First-principles data

As2OS2 (P1)
functional: r2SCAN+rVV10
unit cell volume: 206.3 Å³
number of atoms in the cell: 10

Y10PN (P2/m)
functional: r2SCAN+SOC
unit cell volume (Z = 1): 351.1 Å³
volume per atom: 29.26 Å³

Heusler Ru2MnSi
functional: r2SCAN+rVV10
unit cell volume (16 atoms): 202.1 Å³

ScGaSb2 (P3m1)
functional: PW91
unit cell volume: 266.3 Å³
number of atoms in the cell: 8

Al8BiAs7 (F-43m)
functional: DFT (r2SCAN)
unit cell volume: 1531 Å³
number of atoms in the cell: 64

CrSiO3 (C2/c)
functional: r2SCAN+U
unit cell volume: 460.8 Å³
number of atoms in the cell: 40

anti-CdI2-type Ti2O (P-3m1)
functional: DFT (r2SCAN)
unit cell volume: 36.30 Å³
number of atoms in the cell: 3

HgBrF2 (P2_1/c)
functional: DFT (r2SCAN)
unit cell volume: 357.9 Å³
number of formula units Z: 4
volume per atom: 22.37 Å³

WN (F-43m)
functional: DFT (PBE)
unit cell volume (8 atoms): 100.3 Å³

LiLaCdSb2 (Pmmm)
functional: DFT (r2SCAN)
unit cell volume: 131.7 Å³
number of formula units Z: 1

La2TeSeS (P2/m)
functional: r2SCAN+D3(BJ)
unit cell volume: 338.6 Å³
number of formula units Z: 2
volume per atom: 33.86 Å³

Ba2YFeO6 (Fm-3m)
functional: DFT (r2SCAN)
unit cell volume (40 atoms): 548.4 Å³

La2ZnNiS5 (Pnma)
functional: r2SCAN+rVV10
unit cell volume: 720.0 Å³
number of formula units Z: 4

Ta11W (Cmmm)
functional: MACE-MPA-0 (machine-learned potential)
unit cell volume: 433.3 Å³
number of atoms in the cell: 24
volume per atom: 18.05 Å³

GaAl3BSb5 (R3m)
functional: PET-MAD-S 1.6 (machine-learned potential)
unit cell volume (hexagonal axes): 813.2 Å³
number of formula units Z: 3

Cu3In (Pm-3m)
functional: mBEEF
unit cell volume: 54.17 Å³
number of formula units Z: 1

Cu2ZnPbSe4 (I-4)
functional: hybrid DFT (HSE06)
unit cell volume: 385.7 Å³
number of formula units Z: 2
volume per atom: 24.11 Å³

h-ScN
functional: PET-OMAD-S (machine-learned potential)
unit cell volume (Z = 2): 52.55 Å³

Hf4ZrN4 (I4/m)
functional: hybrid DFT (HSE06)
unit cell volume: 232.8 Å³
number of formula units Z: 2

spinel Hf3N4
functional: DFT (r2SCAN)
unit cell volume (Z = 8): 739.2 Å³
volume per atom: 13.20 Å³

Ag2BaTe2 (Pnma)
functional: DFT (PBE)
unit cell volume: 614.6 Å³
number of formula units Z: 4

KFeP (P4/nmm)
functional: r2SCAN+rVV10
unit cell volume (6 atoms): 122.9 Å³

B32 LiIn
functional: SCAN
unit cell volume: 312.8 Å³
number of formula units Z: 8
volume per atom: 19.55 Å³

AlSi (Pmma)
functional: DFT (r2SCAN)
unit cell volume: 1449 Å³
number of formula units Z: 40